Computed values

Cu2ZnPbS4 (Pmn2_1) was studied in PET-OMAD-S (machine-learned potential), where its cell volume V equals 322.3 Å³ and its number of atoms in the cell equals 16. Within PET-MAD-S 1.6 (machine-learned potential), Mg2Be3S4Se (Imm2) is found to have a cell volume of 361.0 Å³ and a number of formula units Z of 2.